Simulation summary

Pt2PdCa in R-3m by r2SCAN => interband imaginary permittivity ε″ at 3 eV 9.5, interband imaginary permittivity ε″ at 5 eV 5.0
Ru4LaGe6 in I-42m by r2SCAN => interband imaginary permittivity ε″ at 0.5 eV 46, interband imaginary permittivity ε″ at 0.75 eV 17, interband imaginary permittivity ε″ at 1 eV 14, interband imaginary permittivity ε″ at 1.25 eV 11, interband imaginary permittivity ε″ at 1.5 eV 15, interband imaginary permittivity ε″ at 2 eV 14
Ir2RhMg5 in Pbam by r2SCAN => interband imaginary permittivity ε″ at 3 eV 8.8, interband imaginary permittivity ε″ at 5 eV 5.4
Mn4VTi5 in P4/mmm by r2SCAN => interband imaginary permittivity ε″ at 0.5 eV 74, interband imaginary permittivity ε″ at 0.75 eV 42, interband imaginary permittivity ε″ at 1 eV 27, interband imaginary permittivity ε″ at 1.25 eV 20, interband imaginary permittivity ε″ at 1.5 eV 16, interband imaginary permittivity ε″ at 2 eV 16
Mg2GaAl2 in Cmmm by r2SCAN => interband imaginary permittivity ε″ at 0.5 eV 71, interband imaginary permittivity ε″ at 0.75 eV 60, interband imaginary permittivity ε″ at 1 eV 47, interband imaginary permittivity ε″ at 1.25 eV 41, interband imaginary permittivity ε″ at 1.5 eV 48, interband imaginary permittivity ε″ at 2 eV 22
NbTaSi in Fmmm by r2SCAN => interband imaginary permittivity ε″ at 3 eV 19, interband imaginary permittivity ε″ at 5 eV 9.1
ScZrZn6 in Amm2 by r2SCAN => interband imaginary permittivity ε″ at 3 eV 17, interband imaginary permittivity ε″ at 5 eV 12
AlV4C2S in P-6m2 by r2SCAN => interband imaginary permittivity ε″ at 0.5 eV 50, interband imaginary permittivity ε″ at 0.75 eV 53, interband imaginary permittivity ε″ at 1 eV 39, interband imaginary permittivity ε″ at 1.25 eV 33, interband imaginary permittivity ε″ at 1.5 eV 24, interband imaginary permittivity ε″ at 2 eV 16